Formula; Symmetry; Method; Remark; Result
rock-salt GaP; Fm-3m, #225; r2SCAN meta-GGA; -; "volume of the unit cell 134.1 Å³; number of atoms in the cell 8"
Ni9O10; P4/m; r²SCAN+U; -; "unit cell volume 178.6 Å³; number of formula units Z 1"
Fe2Ni; Pnma, #62; GGA-PBEsol; -; "unit cell volume (12 atoms) 129.7 Å³; volume per atom 10.81 Å³"
Li2ZnSiO4; Pc; r²SCAN+rVV10; -; "volume of the unit cell (16 atoms) 161.0 Å³; volume per atom 10.06 Å³"
Er3Ni3Cu; Cmcm, #63; r2SCAN meta-GGA; -; volume of the conventional unit cell (Z = 4) 494.5 Å³
Pt3Cd; Pm-3m, #221; r²SCAN+SOC; -; "cell volume 64.12 Å³; number of atoms in the cell 4; volume per atom 16.03 Å³"
Nb2Se5; I4/mmm, #139; SevenNet-l3i5 (machine-learned potential); -; "volume of the unit cell 596.5 Å³; number of atoms in the cell 14"
CoICl; Pna21, #33; r²SCAN+U+rVV10; -; "cell volume 368.2 Å³; number of formula units Z 4"
Ti4Nb2N7; P-4m2; r2SCAN meta-GGA; -; "cell volume V 129.3 Å³; number of atoms in the cell 13"
MgRuIrSn; F-43m, #216; r2SCAN meta-GGA; -; "volume of the unit cell 249.0 Å³; number of atoms in the cell 16"
HfNi; Pmma; r2SCAN meta-GGA; -; "volume of the unit cell 63.60 Å³; number of formula units Z 2"
BaSr2Br5Cl; Pm, #6; r2SCAN meta-GGA; -; "cell volume (9 atoms) 275.4 Å³; volume per atom 30.60 Å³"
Hf2NiCu3Ga2; P3m1, #156; PET-OMat-S (machine-learned potential); -; "unit cell volume 119.7 Å³; number of formula units Z 1"
LaPrSc2Pt4Ge4; C2/m, #12; MACE-MPA-0 (machine-learned potential); -; unit cell volume (24 atoms) 484.9 Å³
Y2ZnPd3; R-3m, #166; MS1; -; "conventional cell volume (hexagonal axes, Z = 3) 331.8 Å³; volume per atom 18.43 Å³"
PbAl2TiO6; P4/mmm, #123; MACE-MPA-0 (machine-learned potential); -; "volume of the unit cell 103.9 Å³; number of atoms in the cell 10"
Cs5PdAs2; P63/mmc; r²SCAN+rVV10; -; cell volume V (16 atoms) 652.2 Å³
AgBiF4; R-3m, #166; PET-MAD-S 1.6+D3(BJ) (machine-learned potential); -; "unit cell volume (hexagonal axes, Z = 3) 276.2 Å³; volume per atom 15.34 Å³"
Sc4C; P-3m1, #164; r2SCAN meta-GGA; -; unit cell volume (Z = 1) 105.1 Å³
A15 V3Ga; Pm-3n; rVV10; -; "unit cell volume 110.5 Å³; number of atoms in the cell 8"
Nb3W; Fm-3m, #225; GGA-PBE; -; "unit cell volume 279.1 Å³; number of formula units Z 4"
Zr2FeZn; P4/mmm, #123; AM05; -; "conventional cell volume 66.65 Å³; number of atoms in the cell 4"
U2Pu3NbN6; C2/m, #12; r2SCAN meta-GGA; -; volume of the conventional unit cell (Z = 2) 339.4 Å³
Cs2CdZn3Bi4; Ibam; r²SCAN+rVV10; -; unit cell volume (40 atoms) 1296 Å³
Y5Sc3As4P4; C2/m, #12; N12-SX; -; "unit cell volume 695.9 Å³; number of formula units Z 2"
Ti2V2GeSi; P4mm, #99; GGA-PBEsol; -; "conventional cell volume 86.13 Å³; number of formula units Z 1"
MnIn; P4/mmm; BEEF-vdW; -; volume of the conventional unit cell (Z = 1) 36.72 Å³
Ta4Ti3; P6/mmm; DFT-LDA; doubtful: it relaxed to a cell whose proportions differ from the given one's by over 8%; "unit cell volume 115.1 Å³; number of atoms in the cell 7"
AuRhTe2; R-3m; optB88-vdW; -; "volume of the unit cell (hexagonal axes) 329.9 Å³; number of formula units Z 3"
MgCd2SeSTe; Cm, #8; r2SCAN meta-GGA; -; unit cell volume (Z = 2) 346.0 Å³
Ni4FePt3; I4/mmm; GGA-PBEsol; -; "volume of the unit cell 199.3 Å³; number of formula units Z 2; volume per atom 12.45 Å³"
NbWO4; P-421m, #113; GGA-PBEsol; -; "unit cell volume (Z = 2) 136.9 Å³; volume per atom 11.41 Å³"